* In2AuZr (space group P4/mmm): r²SCAN conventional cell volume (Z = 1) 82.28 Å³
* MgCaGe2 (space group Pnma): r²SCAN cell volume 354.2 Å³, number of atoms in the cell 16
* rubidium silicofluoride (space group Fm-3m): r²SCAN volume of the unit cell (36 atoms) 592.6 Å³
* AlBaO3 (space group Pm-3m): GGA-PBEsol unit cell volume 59.47 Å³, number of formula units Z 1
* C9H5N (space group P-1): r2SCAN+D3(BJ) conventional cell volume (Z = 2) 324.9 Å³
* ZnCd5S4Se2 (space group Pmm2): GGA-PBEsol unit cell volume (Z = 1) 298.6 Å³
* β-gallium monoselenide (space group P63/mmc): BLYP+D3 unit cell volume (Z = 4) 210.4 Å³
* tin monocarbide (space group P63/mmc): r2SCAN+D3(BJ) volume of the unit cell 91.25 Å³, number of atoms in the cell 4, volume per atom 22.81 Å³
* Zn2SSe (space group P3m1): DFT-LDA volume of the unit cell 159.7 Å³, number of atoms in the cell 8
* Zr6CO2 (space group P-31m): SevenNet-0 (machine-learned potential) volume of the unit cell 149.3 Å³, number of formula units Z 1
* SnCdAg2Se2Te2 (space group C2): GGA-PBEsol unit cell volume (Z = 2) 478.3 Å³
* GaHf4C3 (space group P63/mmc): r²SCAN unit cell volume 229.9 Å³, number of formula units Z 2, volume per atom 14.37 Å³
* ZrSn2S6 (space group C2/m): MACE-MPA-0+D3(BJ) (machine-learned potential) conventional cell volume 403.3 Å³, number of atoms in the cell 18
* MgCaNF (space group I-4m2): GGA-PBE cell volume 219.3 Å³, number of atoms in the cell 16
* Co8GeSi2 (space group Immm): r²SCAN unit cell volume 250.4 Å³, number of formula units Z 2
* plumbous oxide (space group P4/nmm): BLYP (remark: it relaxed far from the starting structure) cell volume (4 atoms) 193.4 Å³
* defect chalcopyrite cadmium gallium sulfide: SevenNet-0 (machine-learned potential) unit cell volume (Z = 2) 330.9 Å³, volume per atom 23.64 Å³
* Ag2UO10P2 (space group C2/m): r²SCAN conventional cell volume 440.7 Å³, number of formula units Z 2, volume per atom 14.69 Å³
* Mn2SiO4 (space group R-3): r²SCAN cell volume (hexagonal axes) 1690 Å³, number of atoms in the cell 126
* AlGaSb2 (space group P3m1): r²SCAN cell volume V 116.6 Å³, number of formula units Z 1
* zinc rhodate spinel: r²SCAN unit cell volume (56 atoms) 618.8 Å³
* Sn2GeSi (space group P-6m2): TM unit-cell volume 218.9 Å³, number of formula units Z 2
* Zn3SeTe2 (space group Cc): r²SCAN unit-cell volume (Z = 4) 636.2 Å³
* Si24H56BiI9N4 (space group P-1): GGA-PBEsol (remark: doubtful) volume of the conventional unit cell 1762 Å³, number of formula units Z 1
* Mo3Fe (space group Pm-3n): HISS cell volume V 117.7 Å³, number of atoms in the cell 8, volume per atom 14.71 Å³
* InNa4Br5 (space group I4/mmm): r2SCAN+rVV10 unit-cell volume (Z = 2) 564.0 Å³
* BiInS3 (space group Pnma): r2SCAN+rVV10 unit cell volume (Z = 4) 453.2 Å³
* Ti2FeP2Cl2 (space group Cm): PET-OMat-S (machine-learned potential) unit cell volume 269.9 Å³, number of atoms in the cell 14
* GaPtLi2 (space group F-43m): GGA-PBEsol cell volume V 214.9 Å³, number of atoms in the cell 16, volume per atom 13.43 Å³
* HfP2S6 (space group R3): r²SCAN unit-cell volume (hexagonal axes, Z = 3) 668.8 Å³, volume per atom 24.77 Å³
* YBrClI (space group P-1): r2SCAN+D3(BJ) unit cell volume 487.3 Å³, number of atoms in the cell 16
* AlInN2 (space group P-6m2): GGA-PBE unit cell volume 51.89 Å³, number of formula units Z 1, volume per atom 12.97 Å³